Q: What does DFT (r2SCAN) give for Y3Pd3InAl2 (space group Amm2)?
A: The imaginary dielectric function ε2 (interband only) at 3 eV is 12 and the imaginary dielectric function ε2 (interband only) at 5 eV is 7.5.

Q: What does DFT-LDA give for LiZrIrPb (space group F-43m)?
A: The directionally averaged hole effective mass (harmonic mean) is 0.621 mₑ.

Task: estimate the DFT (r2SCAN) result for Mg2HfO4 (space group Fd-3m) (at 4 GPa).
Answer: min. optical phonon freq. at Γ (imag. as negative) 129.0 cm-1, direction-averaged lattice contribution to the thermal conductivity at room temperature 21.59 W/(m K) and orientation-averaged phonon thermal conductivity at room temperature for isotopically pure material 21.97 W/(m K)

Task: estimate the DFT (r2SCAN) result for Y3Ni2CuAl3 (space group P-62m).
Answer: heat of formation -0.54 eV per atom

Task: estimate the r2SCAN+U result for ZnNiMnO(PO4)2 (space group Pnma).
Answer: magnetic polarization J 0.073 T

Q: What does r2SCAN+U give for CoPa2MoO8 (space group I-4)?
A: The volume per atom is 12.0 Å³/atom.

Task: estimate the DFT (r2SCAN) result for Pd5Bi3 (space group Cmcm).
Answer: real dielectric function ε1(633 nm) -7.2 and optical dielectric constant (imaginary part, 633 nm) 20

Task: estimate the hybrid DFT (HSE06) result for diterbium trioxide (space group C2/m).
Answer: phonon thermal conductivity in the direction of highest conductivity at room temperature from HSE06 Boltzmann transport calculations 4.01 W/(m K) and HSE06 gain in phonon thermal conductivity at room temperature on removing isotope scattering 0 %

Q: What does r2SCAN+rVV10 give for a film of KYS2(10-14) on BaSnO3(100)?
A: The work of separation W_sep is 2.05 J/m^2, the shortest film–substrate distance is 2.43 angstrom and the interface dipole barrier is 0.281 eV.

Q: What does a dielectric-dependent hybrid with spin–orbit coupling give for the LaY0.25In0.75O3–PbTi0.25Hf0.75O3 heterointerface on a (001) PbTi0.25Hf0.75O3 substrate?
A: The VBO (LaY0.25In0.75O3 − PbTi0.25Hf0.75O3) is -0.670 eV, the theoretical band gap Eg of LaY0.25In0.75O3 is 5.443 eV and the theoretical band gap Eg of PbTi0.25Hf0.75O3 is 3.374 eV.

Q: What does r2SCAN+U+rVV10 give for the (211) face of nickelous nitrate (space group I4_1/a)?
A: The γ_surf is 0.29 J/m^2.

Task: estimate the DFT (r2SCAN) result for Ba7LuAl16O32 (space group P1).
Answer: ρ 4.18 g/cm³, formation energy with respect to competing phases 52 meV per atom and cohesive energy per atom 6.26 eV per atom